Calculated properties

With r2SCAN+rVV10, we obtain for CaSn4Te5 [I4/mmm] an electron DOS effective mass of 0.71 m₀, a conduction band effective density of states Nc at 300 K of 1.5e+19 cm⁻³, a gap to the next-higher conduction band of 0.06 eV, a hole eff. mass of 0.068 m₀, a hole density-of-states effective mass of 0.20 m₀ and an effective density of states for holes at T = 300 K of 2.2e+18 cm⁻³. With r2SCAN+rVV10, we obtain for Rb3SiTe3 [C2/m] an electron DOS effective mass of 0.94 m₀, a conduction band effective density of states Nc at 300 K of 2.3e+19 cm⁻³, a gap to the next-higher conduction band of 0.57 eV, a hole eff. mass of 1.1 m₀, a hole density-of-states effective mass of 1.1 m₀ and an effective density of states for holes at T = 300 K of 2.9e+19 cm⁻³. Calculations on Li2Al2SeS3 [C2] with DFT-r2SCAN yield an electron DOS effective mass of 0.43 m₀, a conduction band effective density of states Nc at 300 K of 7e+18 cm⁻³, a gap to the next-higher conduction band of 0.68 eV, a hole eff. mass of 2.0 m₀, a hole density-of-states effective mass of 5.4 m₀ and an effective density of states for holes at T = 300 K of 3.1e+20 cm⁻³. Calculations on Pb2HIO6 [P1] with DFT-r2SCAN yield an electron DOS effective mass of 1.1 m₀, a conduction band effective density of states Nc at 300 K of 2.9e+19 cm⁻³, a gap to the next-higher conduction band of 2.32 eV, a hole eff. mass of 1.7 m₀, a hole density-of-states effective mass of 3.1 m₀ and an effective density of states for holes at T = 300 K of 1.4e+20 cm⁻³. Calculations on Tl4HoEr3S8 [R-3m] with r2SCAN+rVV10 yield an electron DOS effective mass of 1.4 m₀, a conduction band effective density of states Nc at 300 K of 4.3e+19 cm⁻³, a gap to the next-higher conduction band of 0.02 eV, a hole eff. mass of 0.36 m₀, a hole density-of-states effective mass of 0.41 m₀ and an effective density of states for holes at T = 300 K of 6.6e+18 cm⁻³. Calculations on Ag2BeSnSe4 [I-4] with r2SCAN+rVV10 yield an electron DOS effective mass of 0.13 m₀, a conduction band effective density of states Nc at 300 K of 1.2e+18 cm⁻³, a gap to the next-higher conduction band of 1.64 eV, a hole eff. mass of 0.81 m₀, a hole density-of-states effective mass of 1.3 m₀ and an effective density of states for holes at T = 300 K of 3.6e+19 cm⁻³. Calculations on Rb3NbSe4 [I-43m] with r2SCAN+rVV10 yield an electron DOS effective mass of 1.7 m₀, a conduction band effective density of states Nc at 300 K of 5.3e+19 cm⁻³, a gap to the next-higher conduction band of 0.00 eV, a hole eff. mass of 1.5 m₀, a hole density-of-states effective mass of 3.0 m₀ and an effective density of states for holes at T = 300 K of 1.3e+20 cm⁻³. With r2SCAN+rVV10, we obtain for Na3Cr2TiTe6 [C2/m] an electron DOS effective mass of 2.9 m₀, a conduction band effective density of states Nc at 300 K of 1.2e+20 cm⁻³, an energy distance to the next-lowest conduction band with the same spin orientation of 0.10 eV, a separation between the spin-up and spin-down conduction band minima of 0.57 eV, a hole eff. mass of 0.94 m₀ and a hole density-of-states effective mass of 1.1 m₀. Calculations on Na4OsN3 [Cc] with DFT-r2SCAN yield an electron DOS effective mass of 15 m₀, a conduction band effective density of states Nc at 300 K of 1.5e+21 cm⁻³, an energy distance to the next-lowest conduction band with the same spin orientation of 0.15 eV, a hole eff. mass of 13 m₀, a hole density-of-states effective mass of 10 m₀ and an effective density of states for holes at T = 300 K of 8e+20 cm⁻³. Calculations on BiMgO3 [R3] with DFT-r2SCAN yield an electron DOS effective mass of 1.4 m₀, a conduction band effective density of states Nc at 300 K of 4.3e+19 cm⁻³, a gap to the next-higher conduction band of 3.07 eV, a hole eff. mass of 3.0 m₀, a hole density-of-states effective mass of 7.0 m₀ and an effective density of states for holes at T = 300 K of 4.6e+20 cm⁻³. With r2SCAN+U, we obtain for Fr2CoF6 [Fm-3m] an electron DOS effective mass of 19 m₀, a conduction band effective density of states Nc at 300 K of 2.1e+21 cm⁻³, an energy distance to the next-lowest conduction band with the same spin orientation of 1.14 eV, a separation between the spin-up and spin-down conduction band minima of 0.47 eV, a hole eff. mass of 4.7 m₀ and a hole density-of-states effective mass of 4.3 m₀. With r2SCAN+U, we obtain for ZnFeF5·2H2O [Imma] an electron DOS effective mass of 43 m₀, a conduction band effective density of states Nc at 300 K of 7e+21 cm⁻³, an energy distance to the next-lowest conduction band with the same spin orientation of 0.00 eV, a hole eff. mass of 3.2 m₀, a hole density-of-states effective mass of 3.8 m₀ and an effective density of states for holes at T = 300 K of 1.9e+20 cm⁻³.